{"formula": "K₃Zn₂Cl₂F₅", "sg": "I4/mmm", "xc": "DFT-r2SCAN", "electron eff. mass (ab plane) [m₀]": 0.52, "electron m* (∥ c) [m₀]": 0.46}
{"formula": "Li₃Mn₂USe₆", "sg": "C2/m", "xc": "DFT-HSE06", "calculated band gap [eV]": 1.14}